Computed values

Li$_4$Ca$_5$C$_2$ (No. 139) by r2SCAN+rVV10 → net moment 0.00 μB/formula unit
AgBiCuO$_4$ (No. 74) by r²SCAN → magnetic moment per formula unit 0.99 μB
BiCuSe2 (Fd-3m) by r2SCAN+rVV10 → net magnetic moment 0.00 μB per formula unit
ZrV2Te4 (Cm) by PBEsol → net moment 0.04 μB per formula unit